According to r2SCAN+rVV10 with HSE06 band edges, a substitutional Si impurity at the As site (Si_As) in Sr3As4 (Fdd2, orthorhombic) (16b position, fractional coordinates 0.09, 0.5, 0.0) has a transition level above valence band (+1/0) of 0.21 eV, a transition level below conduction band (+1/0) of 0.93 eV, a transition level above valence band (0/-1) of 0.62 eV and a transition level below conduction band (0/-1) of 0.52 eV.

According to HSE06 hybrid DFT, a substitutional Fe impurity at the Mg site (Fe_Mg) in Ga2Mg2SeS4 (P-3m1, trigonal) has a transition level above valence band (+1/0) of 0.28 eV and a transition level below conduction band (+1/0) of 1.06 eV.

At the r2SCAN+rVV10 with HSE06 band edges level, an O-site vacancy (V_O) in WBi6O12 (R-3, rhombohedral) (18f (0.04, 0.2, 0.39)) (remark: further charges may be stable) shows a transition level above valence band (+2/0) of 2.05 eV and a transition level below conduction band (+2/0) of 1.28 eV.

At the r2SCAN with HSE06 band edges level, a substitutional Eu impurity at the Ca site (Eu_Ca) in NbLaCa2O6 (R3, rhombohedral) (Wyck. 3a, frac. coords. 0 0 0) shows a transition level above valence band (+2/+1) of 0.67 eV, a transition level below conduction band (+2/+1) of 4.66 eV, a transition level above valence band (+1/0) of 3.16 eV and a transition level below conduction band (+1/0) of 2.17 eV.

At the r2SCAN with HSE06 band edges level, a substitutional S impurity at the As site (S_As) in skutterudite iridium triarsenide shows a transition level above valence band (0/-1) of 0.09 eV and a transition level below conduction band (0/-1) of 0.67 eV.

At the r2SCAN+rVV10 with HSE06 band edges level, S vacancy in Sr4Se3S (R-3m) (remark: further charges may be stable) shows a transition level above valence band (+2/+1) of 1.24 eV, a transition level below conduction band (+2/+1) of 1.85 eV, a transition level above valence band (+1/0) of 2.50 eV and a transition level below conduction band (+1/0) of 0.59 eV.

At the HSE06 hybrid DFT level, Li on Cd's site in CdSnSbP (Cc) shows a transition level above valence band (0/-1) of 0.02 eV and a transition level below conduction band (0/-1) of 0.57 eV.

According to HSE06 hybrid DFT, a W–vacancy defect pair (W_Hf–V_O) in ordered Hf0.5Zr0.5O2 (Pc, monoclinic) (ordered alloy) has a transition level above valence band (+1/0) of 3.77 eV, a transition level below conduction band (+1/0) of 1.81 eV, a transition level above valence band (0/-2) of 4.56 eV and a transition level below conduction band (0/-2) of 1.03 eV.

According to HSE06 hybrid DFT, a H interstitial (H_i) in lonsdaleite silicon has a transition level above valence band (+1/-1) of 0.49 eV and a transition level below conduction band (+1/-1) of 0.49 eV.

According to HSE06 hybrid DFT, a substitutional As impurity at the Si site (As_Si) in CuSi2P3 (Cc, monoclinic) (Wyck. 4a, frac. coords. 0.48 0.08 0.5) has a transition level above valence band (+1/0) of 0.84 eV and a transition level below conduction band (+1/0) of 0.14 eV.

At the r2SCAN+rVV10 with HSE06 band edges level, Li on Pb's site in rock-salt PbSe (Fm-3m) shows a transition level above valence band (0/-1) of 0.00 eV and a transition level below conduction band (0/-1) of 0.72 eV.

According to HSE06 hybrid DFT, a B–O defect pair (B_Si–O_N) in sinoite (disilicon dinitride oxide) has a transition level above valence band (+1/0) of 0.02 eV, a transition level below conduction band (+1/0) of 6.58 eV, a transition level above valence band (0/-2) of 5.72 eV and a transition level below conduction band (0/-2) of 0.89 eV.

According to HSE06 hybrid DFT, Mg on Sc's site in Sc2Te3 (Fddd) (site 16g at 0.12 0.12 0.37) has a transition level above valence band (0/-1) of 0.00 eV and a transition level below conduction band (0/-1) of 0.61 eV.

According to PBE0, an Al–Zr defect pair (Al_La–Zr_La) in hexagonal lanthana (remark: the host may rearrange around Al_La–Zr_La(+2)) has a transition level above valence band (+2/+1) of 0.93 eV.

According to r2SCAN with HSE06 band edges, a Sn-on-S antisite defect (Sn_S) in SnSrS3 (Pnma, orthorhombic) (4c site (0.47, 0.25, 0.1)) (remark: further charges may be stable) has a transition level above valence band (+4/+2) of 0.69 eV, a transition level below conduction band (+4/+2) of 0.92 eV, a transition level above valence band (+2/+1) of 0.91 eV and a transition level below conduction band (+2/+1) of 0.70 eV.

According to r2SCAN with HSE06 band edges, a substitutional Ti impurity at the Nb site (Ti_Nb) in 1:2 ordered perovskite barium magnesium niobate has a transition level above valence band (0/-1) of 0.98 eV and a transition level below conduction band (0/-1) of 3.29 eV.

At the r2SCAN meta-GGA level, an Al–O defect pair (Al_Ga–O_i) in monoclinic gallium(III) oxide shows a transition level above valence band (+1/0) of 0.63 eV and a transition level above valence band (0/-2) of 2.31 eV.

At the r2SCAN with HSE06 band edges level, a substitutional Co impurity at the Zr site (Co_Zr) in zirconium dioxide (P42/nmc, tetragonal) (remark: further charges may be stable) shows a transition level above valence band (+3/0) of 1.42 eV, a transition level below conduction band (+3/0) of 4.28 eV, a transition level above valence band (0/-1) of 1.59 eV, a transition level below conduction band (0/-1) of 4.11 eV, a transition level above valence band (-1/-2) of 2.50 eV and a transition level below conduction band (-1/-2) of 3.21 eV.

According to HSE06 hybrid DFT, Th on K's site in K2ThSeS2 (C2/m) (site 2d at 0 0.5 0.5) has a transition level above valence band (0/-1) of 3.56 eV and a transition level below conduction band (0/-1) of 0.10 eV.

At the r2SCAN+rVV10 with HSE06 band edges level, a H interstitial (H_i) in SrTeSe2 (Pm, monoclinic) shows a transition level above valence band (+1/0) of 0.93 eV and a transition level below conduction band (+1/0) of 0.01 eV.

According to DD-RSH-CAM, a substitutional S impurity at the N site (S_N) in tungsten dinitride (Fd-3m, cubic) (remark: further charges may be stable) has a transition level above valence band (+1/0) of 1.81 eV and a transition level below conduction band (+1/0) of 0.00 eV.

At the r2SCAN meta-GGA level, a P–Ti defect pair (P_Si–Ti_Si) in beta-silicon nitride (remark: some electrons of P_Si–Ti_Si(-4) may be the host's own; P_Si–Ti_Si(-4) may not be converged; some electrons of P_Si–Ti_Si(-5) may be the host's own; P_Si–Ti_Si(-5) may not be converged) shows a transition level above valence band (-4/-5) of 4.80 eV.

According to r2SCAN with HSE06 band edges, Se on Zn's site in Zn4Se3S (P-43m) (remark: further charges may be stable) has a transition level above valence band (+2/+1) of 0.21 eV, a transition level below conduction band (+2/+1) of 2.37 eV, a transition level above valence band (+1/0) of 0.59 eV, a transition level below conduction band (+1/0) of 1.99 eV, a transition level above valence band (0/-2) of 1.94 eV and a transition level below conduction band (0/-2) of 0.64 eV.

According to r2SCAN meta-GGA, a Cl–vacancy defect pair (Cl_Te–V_Te) in sphalerite zinc telluride (remark: the host may rearrange around Cl_Te–v_Te(+1)) has a transition level above valence band (+3/+1) of 0.28 eV.